1. NiPt(CN)6 (Fm-3m): r2SCAN volume per atom 20.1 A^3/atom
2. orthorhombic ordered Hg0.5Zn0.5Se (Pna21), interstitial Se: r²SCAN+rVV10 with HSE06 band edges (2+/+) thermodynamic transition level above the valence band edge 0.17 eV, (2+/+) thermodynamic transition level below the conduction band edge 0.90 eV, (+/0) thermodynamic transition level above the valence band edge 0.34 eV, (+/0) thermodynamic transition level below the conduction band edge 0.73 eV
3. orthorhombic manganese tetraboride (MnB4) (Immm): r2SCAN mean atoms-in-molecules (AIM) charge on Mn 0.77 e, mean atoms-in-molecules (AIM) charge on B -0.19 e
4. tetragonal Fr3Sr2F7 (I4/mmm): r2SCAN EFG V_zz (Sr) -0.157 ×10²¹ V/m², electric field gradient asymmetry η at the strontium nucleus 0.00, magnitude of C_Q(Sr) 1.16 MHz, highest Sr NQR frequency 0.193 MHz